Simulation summary

According to PBEsol, Li2HfF6 in No. 162 has a conventional cell volume of 98.94 Å³, a number of atoms in the cell of 9 and a volume per atom of 10.99 Å³.

According to r2SCAN, xenotime YbPO4 has a conventional cell volume (Z = 4) of 278.2 Å³.